{"compound": "SnCdAg2Se3S", "space_group": "#6", "method": "DFT-r2SCAN", "mean distance from S to its 4 nearest neighbours [Å]": 2.595, "mean distance from Se to its 4 nearest neighbours [Å]": 2.622}